Computed values

TiVO3 in R-3 by r2SCAN, Reuss's bound at 300 K -> r2SCAN-calculated K_Reuss at 300 K 195.8 GPa
CuCdVO4(010) surface in Cmcm, #63, outermost layer 2 O, subsurface Cu, from the bulk band edges by DFT-r2SCAN -> surface IP 5.6 eV